Computed values

r²SCAN+rVV10 predicts that Al (111)/MoO₂ (010) (remark: this method failed its lab check) has a W_sep of 2.18 J m⁻², an interfacial work of adhesion (bounded above by 2γ of the metal) of 2.06 J m⁻² and a θc of 0 deg.
r²SCAN gives GaBi₃O₆ in Cmc2₁, No. 36 a Ga-site Vzz of -8.49 ×10²¹ V/m², an EFG asymmetry (Ga) of 0.73, an absolute value of eQV_zz/h at the gallium nucleus of 35.1 MHz and a highest nuclear quadrupole resonance frequency of gallium of 19.1 MHz.
r²SCAN+rVV10 predicts that the (10-10) surface of Sc5Te3 in P63/mcm has a specific surface energy of 0.81 J m⁻².
BEEF-vdW gives TaPt2Se5Te in Cm an electronic density of states near the Fermi level (within about 0.4 eV) of 0.344 states/eV per atom.
r²SCAN+U shifted to the HSE06 gap predicts that PaCr₂SbO₈ in I4̄m2, No. 119 has a long-wavelength limit of the optical refractive index n∞ of 2.50, an optical dielectric constant of 6.27, an index of refraction n for 589 nm light of 2.76, a birefringence in the long-wavelength limit of 0.308, a 589 nm birefringence of 0.366 and a photon energy at which the direct absorption coefficient reaches 1 μm⁻¹ of 1.69 eV.
r²SCAN shifted to the HSE06 gap predicts that GaAg₂CaF₈ in P2/m, No. 10 has a calculated blueshift of the absorption onset from the bandgap of 0.03 eV and a photon energy at which the direct absorption coefficient reaches 10 μm⁻¹ of 1.00 eV.
PBEsol predicts that SnGe₂C in R3m, No. 160 has an electronic density of states near the Fermi level (within about 0.4 eV) of 0.093 states/eV per atom.
r²SCAN predicts that InAuAgSr in R3m, No. 160 has a K0 of 46 GPa.
r²SCAN predicts that MgH₄C₄O₆ in I222, No. 23 has a me* of 3.90 m_e.
r²SCAN predicts that O-form P₂O₅ has an ωLO,max of 1410 cm⁻¹.
r²SCAN predicts that Ga₃Cs in I4̄m2, No. 119 has a r²SCAN bandgap excluding SOC of 0.32 eV.
r²SCAN gives CmB₄O₈ in C2/c, No. 15 a nearest-neighbour bond length d(B–O) of 1.43 Å and a Cm–O nearest-neighbor distance of 2.35 Å.